Calculated properties

Task: estimate the DFT (LDA) result for LiAlSe₂ (I4/mcm).
Answer: unit-cell volume (Z = 4) 317.2 Å³